Computed values

Ag2HgSiS4 (I-42m) by r²SCAN → rms vibrational amplitude of silver along a single axis at T = 0 K 0.058 Å, rms vibrational amplitude of mercury along a single axis at T = 0 K 0.048 Å, rms vibrational amplitude of silicon along a single axis at T = 0 K 0.049 Å, rms vibrational amplitude of sulfur along a single axis at T = 0 K 0.054 Å
Ag2MnSnS4 (I-42m) by r²SCAN → rms vibrational amplitude of silver along a single axis at T = 0 K 0.058 Å, rms vibrational amplitude of manganese along a single axis at T = 0 K 0.053 Å, rms vibrational amplitude of tin along a single axis at T = 0 K 0.041 Å, rms vibrational amplitude of sulfur along a single axis at T = 0 K 0.056 Å
YPO4 (P21/c) by r²SCAN → rms vibrational amplitude of yttrium along a single axis at T = 0 K 0.036 Å, rms vibrational amplitude of phosphorus along a single axis at T = 0 K 0.038 Å, rms vibrational amplitude of oxygen along a single axis at T = 0 K 0.056 Å
MnVF5 (C2/c) by r2SCAN+U → rms vibrational amplitude of manganese along a single axis at T = 0 K 0.046 Å, rms vibrational amplitude of vanadium along a single axis at T = 0 K 0.039 Å, rms vibrational amplitude of fluorine along a single axis at T = 0 K 0.070 Å